Computed values

orthorhombic Ca3Ni2Sn7 (Cmmm, #65) was studied in r²SCAN, where its net moment per formula unit equals 0.00 μB.
Within r2SCAN+rVV10, tetragonal Cs2NaTaTe4 (P4_2/nnm, #134) is found to have a net moment per formula unit of 0.00 μB.
BaPb4Zr5O15 (Cm) was studied in r²SCAN, where its net moment per formula unit equals 0.00 μB.
Fe3Pt2Ni2 (P-1) was studied in LDA (remark: another spin order may be lower), where its net moment per formula unit equals 9.89 μB.
Within GGA-PBEsol, Nb3VO8 (Pmmm) (remark: another spin order may be lower) is found to have a net moment per formula unit of 2.27 μB.
Within LDA, GdBi (Fm-3m) (remark: other calculations of this phase find no net moment) is found to have a net moment per formula unit of 7.03 μB.
hexagonal AsHg3ISe4 (P6_3mc, #186) was studied in r2SCAN+rVV10, where its net moment per formula unit equals 0.00 μB.
LaW2C2 (I4/mmm) was studied in r²SCAN, where its net moment per formula unit equals 0.00 μB.
Within r²SCAN, tetragonal BBe (P4/nmm, #129) is found to have a net moment per formula unit of 0.00 μB.
Within GGA-PBE, L10 CoPd is found to have a net moment per formula unit of 2.22 μB.
CaYCu3 (Cmcm) was studied in r²SCAN, where its net moment per formula unit equals 0.00 μB.
tetragonal CrGeLiO4 (P4_122, #91) was studied in r²SCAN, where its net moment per formula unit equals 0.00 μB.
Mn4Pt2CuAg (C222) was studied in GGA-PBEsol, where its net moment per formula unit equals 0.21 μB.
tetragonal BaCu2La2Sb4Zn (I-42d, #122) was studied in r2SCAN+rVV10, where its net moment per formula unit equals 0.00 μB.
orthorhombic Li11N36Ti24 (Pmmm, #47) was studied in r²SCAN, where its net moment per formula unit equals 0.00 μB.
cubic AgCr4GaS8 (F-43m, #216) was studied in r²SCAN, where its net moment per formula unit equals 0.00 μB.
Within GGA-PBE, rhombohedral Cu3IS3Ti (R3m, #160) is found to have a net moment per formula unit of 0.00 μB.
monoclinic In3PaTe6Y2 (C2/m, #12) was studied in r2SCAN+rVV10, where its net moment per formula unit equals 0.00 μB.
cubic CoYZn4 (F-43m, #216) was studied in r²SCAN, where its net moment per formula unit equals 0.00 μB.
orthorhombic BFe2O6Rh (P2_12_12_1, #19) was studied in r2SCAN+U, where its net moment per formula unit equals 0.00 μB.
Within r2SCAN+U+rVV10, monoclinic Cl2FeGaO2 (P2_1, #4) is found to have a net moment per formula unit of 0.00 μB.
Within r²SCAN, AlBN2 (Pna21) is found to have a net moment per formula unit of 0.00 μB.
monoclinic Ga2La4Sn5 (P2/m, #10) was studied in r²SCAN, where its net moment per formula unit equals 0.00 μB.
Within GGA-PBEsol, tetragonal Ba7Bi2FeO2 (I4/mmm, #139) (remark: doubtful; another spin order may be lower) is found to have a net moment per formula unit of 1.22 μB.